| compound | space group | case | theory | result |
|---|---|---|---|---|
| Bi4La8SbTe3 | R-3m, No. 166 | (01-12) facet, La4Bi2SbTe-terminated, with La4Bi2Te2 beneath and, on the other side, La4Bi2Te2-terminated, with La4Bi2SbTe beneath | r²SCAN+rVV10 | γ_avg 0.63 J m⁻²; average isotropic surface stress (positive = tensile) 0.9 N/m |
| Zn2CaSrF8 | I-4, No. 82 | (101) facet, CaF-terminated, with F beneath and, on the other side, SrF-terminated, with F beneath | DFT (r2SCAN) | γ_avg 0.72 J m⁻²; ESS − EV (filled surface states) 0.17 eV; average isotropic surface stress (positive = tensile) 0.7 N/m |
| Sn2Ag2ScY | P3m1, No. 156 | (10-12) facet, terminated by half a plane of Ag, with Sn beneath | DFT (r2SCAN) | γ_avg 1.13 J m⁻²; average isotropic surface stress (positive = tensile) 1.0 N/m |
| Sc6S5 | C2/m, No. 12 | (001) facet, terminated by 3 Sc, with 3 S beneath and, on the other side, terminated by 2 S, with 3 Sc beneath | DFT (r2SCAN) | γ_avg 1.38 J m⁻²; average isotropic surface stress (positive = tensile) 0.7 N/m |
| Y6As3PSe2 | C2/m, No. 12 | (001) facet, As-terminated, with Y and Se beneath and, on the other side, Y-terminated, with Se beneath | DFT (r2SCAN) | γ_avg 1.50 J m⁻²; average isotropic surface stress (positive = tensile) 0.3 N/m |
| Pd2TiIn | Fm-3m | (111) surface, ending in half a plane of Pd over Ti and, on the other side, ending in half a plane of Pd over In | DFT (r2SCAN) | γ_avg 1.61 J m⁻²; average isotropic surface stress (positive = tensile) 1.9 N/m |
| InPd6Ti | P4/mmm, No. 123 | (100) facet, TiPd2In-terminated, with 4 Pd beneath and, on the other side, terminated by 4 Pd, with TiPd2In beneath | DFT (r2SCAN) | γ_avg 1.80 J m⁻²; average isotropic surface stress (positive = tensile) 1.8 N/m |
| Ru2ScSr6O12 | C2/m, No. 12 | (110) facet, terminated by half a plane of O, with Sr, O and ScO beneath and, on the other side, terminated by half a plane of O, with Sr beneath | DFT (r2SCAN) | γ_avg 1.20 J m⁻²; average isotropic surface stress (positive = tensile) 0.7 N/m |
| PbHgSr | P6_3mc, No. 186 | (10-12) facet, terminated by half a plane of Hg, with Pb and 2 Sr beneath and, on the other side, terminated by half a plane of Hg, with Pb beneath | DFT (r2SCAN) | γ_avg 0.59 J m⁻²; average isotropic surface stress (positive = tensile) 0.6 N/m |
| InLa3B | Pm-3m, No. 221 | (111) facet, B-terminated, with La3In beneath and, on the other side, La3In-terminated, with B beneath | DFT (r2SCAN) | γ_avg 0.96 J m⁻²; average isotropic surface stress (positive = tensile) 0.5 N/m |
| CaYRh2Ga | Imm2 | (001) surface, ending in Ca over Rh2Ga and, on the other side, ending in Y over Rh2Ga | DFT (r2SCAN) | γ_avg 1.00 J m⁻²; average isotropic surface stress (positive = tensile) 1.8 N/m |
| C36 Zn2Hf | P6_3/mmc, No. 194 | (10-10) facet, Hf4Zn2-terminated, with 2 Zn beneath and, on the other side, terminated by 2 Zn, with Hf2Zn3 beneath | DFT (r2SCAN) | γ_avg 1.81 J m⁻²; average isotropic surface stress (positive = tensile) 1.5 N/m |
| SnHgSe | P3m1, No. 156 | (01-12) facet, Hg-terminated, with Se beneath and, on the other side, Sn-terminated, with Se beneath | r²SCAN+rVV10 | γ_avg 0.36 J m⁻²; average isotropic surface stress (positive = tensile) 0.4 N/m |
| ordered Hf0.875Zr0.125O2 | I-4m2, No. 119 | (101) facet, terminated by 2 O, with 2 O and 4 Hf beneath and, on the other side, terminated by 2 O, with 2 O and Hf3Zr beneath | DFT (r2SCAN) | γ_avg 1.34 J m⁻²; ESS − EV (filled surface states) 0.54 eV; average isotropic surface stress (positive = tensile) 5.0 N/m |
| La2Ag3Ga | Pmm2 | (001) surface, ending in Ag over Ag and La and, on the other side, ending in La over Ag | DFT (r2SCAN) | γ_avg 1.08 J m⁻²; average isotropic surface stress (positive = tensile) 0.2 N/m |
| Mn2Sc | Cmcm, No. 63 | (001) facet, Mn-terminated, with Sc beneath and, on the other side, Sc-terminated, with 3 Mn beneath | DFT (r2SCAN) | γ_avg 1.89 J m⁻²; average isotropic surface stress (positive = tensile) 0.3 N/m |
| Sc4Pd3Cu | P4/mmm | (100) surface, ending in 4 Sc over Pd3Cu and, on the other side, ending in Pd3Cu over 4 Sc | DFT (r2SCAN) | γ_avg 1.69 J m⁻²; average isotropic surface stress (positive = tensile) 0.9 N/m |
| AlZnBa6 | I4/mmm, No. 139 | (103) facet, Zn-terminated, with 3 Ba beneath and, on the other side, terminated by 3 Ba, with Al beneath | DFT (r2SCAN) | γ_avg 0.38 J m⁻²; average isotropic surface stress (positive = tensile) 0.4 N/m |
| Fe3Y4B6 | C2/m, No. 12 | (110) facet, terminated by half a plane of Y, with 2 B and Y beneath and, on the other side, terminated by half a plane of Y, with Y, 2 B and Fe beneath | DFT (r2SCAN) | γ_avg 1.89 J m⁻²; average isotropic surface stress (positive = tensile) 2.0 N/m |
| InRhSm | P-62m, No. 189 | (11-21) facet, terminated by 2 Rh, with 2 Sm beneath and, on the other side, RhIn-terminated, with Sm beneath | DFT (r2SCAN) | γ_avg 1.12 J m⁻²; average isotropic surface stress (positive = tensile) 1.2 N/m |
| Au4LaCa2Sr | R-3m, No. 166 | (0001) facet, terminated by half a plane of Au, with Sr beneath and, on the other side, terminated by half a plane of Au, with Ca beneath | DFT (r2SCAN) | γ_avg 0.70 J m⁻²; average isotropic surface stress (positive = tensile) 0.9 N/m |
| Al8Cr4Tm | I4/mmm, No. 139 | (101) facet, terminated by half a plane of Al, with Al and Cr2Al2 beneath and, on the other side, terminated by half a plane of Al, with TmCr2Al2 beneath | DFT (r2SCAN) | γ_avg 1.65 J m⁻²; average isotropic surface stress (positive = tensile) 0.2 N/m |
| ZrSc3Sb4 | Cmmm, No. 65 | (010) facet, ScZrSb2-terminated, with Sc2Sb2 beneath and, on the other side, Sc2Sb2-terminated, with ScZrSb2 beneath | r²SCAN+rVV10 | γ_avg 0.76 J m⁻²; average isotropic surface stress (positive = tensile) 1.5 N/m |
| MgCa3Sr4 | P4/mmm, No. 123 | (100) facet, terminated by 4 Sr, with Ca3Mg beneath and, on the other side, Ca3Mg-terminated, with 4 Sr beneath | DFT (r2SCAN) | γ_avg 0.52 J m⁻²; average isotropic surface stress (positive = tensile) 0.3 N/m |